Task: estimate the r2SCAN0 result for kyawthuite (BiSbO₄) [C2/c].
Answer: unit cell volume 308.4 Å³ and number of formula units Z 4

Task: estimate the PET-OMat-S+D3(BJ) (machine-learned potential) result for Li₃NbV₂Co₃Al₃ [Imm2].
Answer: cell volume 285.9 Å³ and number of atoms in the cell 24

Task: estimate the PBEsol result for Pt2Cu3Ni3 [Fmmm].
Answer: unit cell volume 382.7 Å³, number of atoms in the cell 32 and volume per atom 11.96 Å³

Q: What does PET-OMAD-S (machine-learned potential) give for Mg₂CdZnSeS₃ [Cm]?
A: The unit cell volume is 367.5 Å³, the number of formula units Z is 2 and the volume per atom is 22.97 Å³.

Q: What does r2SCAN+U+rVV10 give for K₂Fe₂Cl₇ [C2/m]?
A: The unit cell volume (22 atoms) is 690.4 Å³.

Task: estimate the PET-OMat-S (machine-learned potential) result for Pt₂AlGa [P4/mmm].
Answer: volume of the unit cell 60.13 Å³, number of formula units Z 1 and volume per atom 15.03 Å³

Task: estimate the r2SCAN+rVV10 result for Cs2SnS3 [Cmcm].
Answer: unit-cell volume 797.8 Å³, number of formula units Z 4 and volume per atom 33.24 Å³

Task: estimate the r²SCAN result for Mg₄Zr₅Zn [P4/mmm].
Answer: unit-cell volume (10 atoms) 219.9 Å³